## Fe2RuIr6 in #2
DFT-r2SCAN results
mean Bader charge (Fe): 0.76 e
mean Bader charge (Ru): 0.23 e
mean Bader charge (Ir): -0.29 e

## MgZn2Ga8 in #12
DFT-r2SCAN results
unscreened plasma energy of free electrons: 8.71 eV
least unscreened plasma energy over polarisations: 8.26 eV
lowest plasmon: 13.61 eV
plasmonic quality −ε1/ε2 at 633 nm: 1.9
sunlight absorbed by an opaque piece: 11 %
daylight through a 10 nm film: 9 %